Simulation summary

compound; space group; functional; result
HfCoGa5; P4/mmm; PBEsol; "volume of the conventional unit cell 108.5 Å³; number of atoms in the cell 7"
Fe6 Ge6 Tb1; Cmcm, No. 63; PBE; "cell volume V (52 atoms) 740.5 Å³; volume per atom 14.24 Å³"
Ca1 La3 Pt2; Pmc21, No. 26; r²SCAN; "cell volume V 343.0 Å³; number of atoms in the cell 12"
Sb4S5Te; C2/m; PBEsol; "volume of the unit cell 659.6 Å³; number of formula units Z 2"
Cd1 Mg4 S4 Te1; I4/m, No. 87; r²SCAN; "conventional cell volume 398.0 Å³; number of formula units Z 2"
BaZn(O2)2; F222; HSE06; conventional cell volume (Z = 4) 340.1 Å³
Ge2SnSeTe2; Immm; PBEsol; "conventional cell volume 311.0 Å³; number of atoms in the cell 12"
AlLuTa2O8; P2; r²SCAN; "unit cell volume (Z = 1) 136.0 Å³; volume per atom 11.33 Å³"